Calculated properties

Cu2Cr3SnS8 (copper chromium tin sulfide) [R-3m, #166] (for T = 300 K) was studied in DFT (r2SCAN), where its frequency below which heat is carried in 100 nm grains (50%) equals 66 cm-1 and its frequency below which heat is carried in 100 nm grains (90%) equals 161 cm-1. Within DFT (r2SCAN), the Sc-Au-Zn compound Sc2AuZn [Pmmn, #59] is found to have a mean interband ε2 from 800 to 2500 nm of 35.